Simulation summary

DFT-PBEsol gives Br6Na3Sm in R-3 (remark: other calculations of this phase find no net moment) a magnetic moment per formula unit of 5.0 μB.